First-principles data

* Cu$_4$SeO (No. 215): vdW-DF3-opt1 (remark: doubtful: the cell and its end members may not have kept one structure) mixing enthalpy with respect to Pn$\bar{3}$m Cu$_2$O and Pn$\bar{3}$m Cu$_2$Se -6.160 meV per atom
* Ce$_2$UOs$_3$ (No. 166): r²SCAN enthalpy of formation -0.32 eV atom⁻¹
* Cd$_6$TeS$_5$ (No. 157): GGA-PBEsol Debye temperature Θ$_D$ from the average sound velocity 203.1 K
* BaB5O7F3 (Cmc21): r²SCAN energy separation between the two highest valence bands 0.00 eV
* SrCaCuSb$_2$ (No. 36): r2SCAN+rVV10 elastic modulus c$_{11}$ 96.6 GPa, elastic modulus c$_{12}$ 40.2 GPa, elastic modulus c$_{13}$ 31.5 GPa, elastic modulus c$_{22}$ 80.4 GPa, elastic modulus c$_{23}$ 24.8 GPa, elastic modulus c$_{33}$ 47.6 GPa
* Sb(SH)S (No. 62): r2SCAN+rVV10 computed E$_g$^dir (with SOC) 2.22 eV
* Sr$_2$AlNbO$_6$ (No. 225): r²SCAN number of electrons in occupied 3p states per Al atom 0.7, occupied Al 3p band centre relative to the VBM -4.06 eV, number of electrons in occupied 4d states per Nb atom 2.6, occupied Nb 4d band centre relative to the VBM -3.86 eV, number of electrons in occupied 2p states per O atom 5.1, occupied O 2p band centre relative to the VBM -2.32 eV
* amorphous Ge$_{21}$Sb$_{28}$Si$_6$Te$_{45}$: r2SCAN+rVV10 (remark: a learned potential made the glass; this method failed its lab check; its conductivities tend to be low) κ$_{AF}$ at 300 K 0.144 W m-1 K-1, thermal diffusivity α at 300 K 0.118 mm²/s
* PbMgNpO6 (P-31c): r2SCAN shifted to the HSE06 gap RI (long-wavelength limit) 2.21, optical permittivity ε$_{opt}$ 4.87, refractive index at 589 nm 2.29, static electronic birefringence 0.085, birefringence at a wavelength of 589 nm 0.091, Abbe number 19
* amorphous Zr$_{0.53}$Hf$_{0.4}$La$_{0.07}$O$_x$N$_y$ (N/(N+O) = 0.5): r2SCAN+rVV10 (remark: a learned potential made the glass) density ρ 7.51 g/cm^3
* LiInSnP2S (Pca21): G₀W₀@r2SCAN, before the exciton computed QP gap E$_g$ (G₀W₀, no e–h interaction) 2.42 eV
* Y$_2$Ga$_3$Al$_3$ (No. 166), neutral aluminum antisite on the gallium site, supercell size: 32 atoms: GGA-PBEsol density of states N(E) averaged over approximately E$_F$ ± 0.4 eV 0.354 states/eV per atom
* Mg2Ni2Zn (P4/mbm): r²SCAN colour parameter L* 80, a* value -3, b* (CIELAB color) 8, C*$_{ab}$ 8
* ScCuAu$_2$ (No. 59): r²SCAN shear modulus of elasticity 37.3 GPa, Young's modulus 102 GPa, Poisson's ratio ν 0.37, density ρ 12.5 g/cm^3, bulk modulus under hydrostatic loading 129 GPa, universal elastic anisotropy (A$_U$) 0.35
* NaSrYWO$_6$ (No. 4): r²SCAN density ρ 5.95 g/cm^3, formation energy ΔE$_{cp}$ relative to the most competing phases 11 meV per atom, cohesive energy E$_c$ 6.16 eV atom⁻¹
* MgPtCuAu (No. 47): r²SCAN imaginary part of the interband dielectric function at 3 eV 10, imaginary part of the interband dielectric function at 5 eV 5.7
* AmMg$_3$P$_3$ (No. 194): r²SCAN atomic volume 22.6 A^3/atom
* MgCo3O6 (C2/m), Rh substituting for Co (site 1 of 2), 1 in 9: r²SCAN a-axis lattice constant 4.904 Å, b-axis length 8.345 Å, unit-cell edge length c 5.084 Å, avg. dopant–NN distance (6 neighbors) 1.988 Å, per-atom volume change ΔV/V$_0$ 1.999 %
* SrTeO$_3$·H$_2$O (No. 14): r2SCAN+rVV10 root-mean-square displacement of strontium atoms along a at 298 K 0.118 Å, rms displacement u$_{rms}$ of Sr along [010] at T = 298 K 0.094 Å, 298 K rms displacement ⟨u_c²⟩^(1/2) of strontium atoms 0.100 Å, root-mean-square displacement of hydrogen atoms along a at 298 K 0.157 Å, rms displacement u$_{rms}$ of H along [010] at T = 298 K 0.192 Å, 298 K rms displacement ⟨u_c²⟩^(1/2) of hydrogen atoms 0.160 Å
* Ba2TaN3 (C2/c): r²SCAN hull distance 0.0 meV per atom, cohesive energy E$_c$ 5.72 eV atom⁻¹, density ρ 6.79 g/cm^3, energy of formation including the spin-orbit interaction -1.320 eV atom⁻¹
* Ca2Fe2C3 (C2/m): r²SCAN imaginary part of the interband dielectric function at 3 eV 11, imaginary part of the interband dielectric function at 5 eV 6.5
* HfSiO4 (I41/amd), Si vacancy: r²SCAN (remark: v_Si can rearrange into a lower defect) metastable double acceptor level (2-/1-) above E$_v$ 2.42 eV, metastable triple acceptor level (3-/2-) above E$_v$ 1.89 eV
* AgCu$_2$PS$_4$ (110) (Pmn2$_1$) covered by Mo$_3$B$_2$ (100) (P4/mbm): r2SCAN+rVV10 (remark: this method failed a lab check: work of separation) ideal work of separation (W$_{sep}$) 2.46 J/m²
* InVF3 (Pm-3m): r2SCAN+U single-axis rms displacement u$_{rms}$ (In, 298 K) 0.208 Å, single-axis rms displacement u$_{rms}$ (V, 298 K) 0.080 Å, single-axis rms displacement u$_{rms}$ (F, 298 K) 0.163 Å
* PdAs2F8 (C2/m): r2SCAN+rVV10 elastic modulus c$_{46}$ 0.1 GPa
* Nb$_2$WS$_5$Se (No. 8), neutral vacant niobium site, vs. pure elements, 36 atoms/cell: HSE06+D3(BJ) (remark: doubtful: it includes the strain energy of another functional's geometry) E$_{form}$ 7.20 eV
* V$_3$As$_2$O$_9$ (No. 100): r2SCAN+U+rVV10 hull distance 28 meV per atom, density ρ 4.34 g/cm^3
* TlSbP$_2$S$_6$ (No. 4): r2SCAN+rVV10 shear modulus of elasticity 11 GPa, Young's modulus 28 GPa
* LaGaTe$_2$(101) (No. 63): r2SCAN+rVV10 γ$_{surf}$ 0.62 J/m²
* C16H24MnN6O10S4 (P-1): r2SCAN+rVV10 m*$_{DOS}$ (electrons) 12 m₀, effective density of states in the conduction band at 300 K 1e+21 cm⁻³, energy distance to the next-lowest conduction band with the same spin orientation 0.00 eV, energy separation to the opposite-spin conduction band minimum 0.00 eV, m*$_{DOS}$,h 14 m₀, valence-band effective DOS at 300 K 1.3e+21 cm⁻³
* SrNb2O6 (P21/c), N on O's site, site 4e at 0.45 0.64 0.71, in the growth that favours it most: r2SCAN with HSE06 band edges formation energy in the +3 charge state with the Fermi level at the valence band maximum -3.38 eV, formation energy in the 0 charge state with the Fermi level at the valence band maximum 2.67 eV, formation energy in the -1 charge state with the Fermi level at the valence band maximum 4.58 eV
* Sc$_6$Co$_2$NiPt$_3$ (No. 107): GGA-PBEsol bulk modulus K 137 GPa